When tetragonal O2PbSr in P4mm is calculated with SevenNet-0 (machine-learned potential) (remark: doubtful: it includes the strain energy of another functional's geometry), the enthalpy of mixing ΔH_mix from the P4/nmm end members PbO and SrO is 0.196 meV atom⁻¹.